Calculated properties

Compound & Space group & Case & Functional & DOS within ~0.2 eV of E$_{F}$ [states/eV per atom] \\
\hline
Ta3TiW2C3 & P3m1 & - & optB86b-vdW & 0.490 \\
Ti$_{6}$Y$_{2}$N & #164 & P = 4.5 GPa & LDA & 1.169 \\